Calculated properties

Crystal, Space group, Functional, Result
GeHgMgP4Pb, I-4, r2SCAN, unit cell volume 389.8 Å³; number of formula units Z 2
BiErO9W2, Pnma, SCAN, volume of the unit cell 699.9 Å³; number of atoms in the cell 52
Sr2MgAg6, P-3m1, r2SCAN, unit cell volume (Z = 1) 208.6 Å³; volume per atom 23.18 Å³
TiReSi, P-62m, PET-OMat-S (machine-learned potential), cell volume V 130.6 Å³; number of atoms in the cell 9; volume per atom 14.51 Å³
Ba2CoCuN2, Pmmm, PBEsol, unit-cell volume 110.1 Å³; number of atoms in the cell 6; volume per atom 18.35 Å³
As3GaIn3Sb, R3m, PET-OMat-S (machine-learned potential), volume of the unit cell (hexagonal axes) 713.8 Å³; number of formula units Z 3
SbOBr (antimony oxybromide), P4/nmm, r2SCAN+rVV10, unit cell volume 118.5 Å³; number of formula units Z 2
CuLuOS, Cmme, PBEsol, cell volume (16 atoms) 241.1 Å³
Mg4SnSiO8, P2/m, SevenNet-0 (machine-learned potential), unit cell volume 143.1 Å³; number of formula units Z 1
AsN4PSr, Cc, r2SCAN, volume of the conventional unit cell (Z = 4) 373.6 Å³; volume per atom 13.34 Å³
Ir4MnRu, Pmmm, r2SCAN, unit cell volume 83.40 Å³; number of atoms in the cell 6
NbON (niobium oxynitride), I41md, r2SCAN, cell volume (12 atoms) 157.9 Å³
full-Heusler Fe2GaNb, -, r2SCAN, cell volume 216.5 Å³; number of atoms in the cell 16
Al8AsSb7, Fmm2, MS0, unit cell volume 1846 Å³; number of formula units Z 4
F4Lu2NaO4Ta, I-42m, r2SCAN, conventional cell volume (24 atoms) 293.8 Å³; volume per atom 12.24 Å³
AgCu4Ni2Pt, Pmm2, SevenNet-l3i5 (machine-learned potential), unit-cell volume 102.5 Å³; number of atoms in the cell 8
LaMgCo2Ge2, P4mm, r2SCAN, volume of the conventional unit cell (Z = 1) 111.4 Å³
PtBi2 (platinum dibismuthide), P31m, PBE, unit cell volume 247.2 Å³; number of formula units Z 3
Al8NbNi2, Immm, r2SCAN, volume of the conventional unit cell (22 atoms) 324.7 Å³
AsB2Ga2N2Sb, Pm, PBEsol, volume of the conventional unit cell 108.8 Å³; number of atoms in the cell 8; volume per atom 13.60 Å³
Cu2FeMg, P4/nmm, r2SCAN, unit cell volume (16 atoms) 213.9 Å³
H3LiMg, R3c, r2SCAN, unit cell volume (hexagonal axes) 280.8 Å³; number of formula units Z 6
Ba2CoKO5, I4/mcm, r2SCAN+U, unit cell volume 624.2 Å³; number of atoms in the cell 36
AlBiLaO6Sc, R3, LDA, "unit cell volume (hexagonal axes, 30 atoms) 380.0 Å³"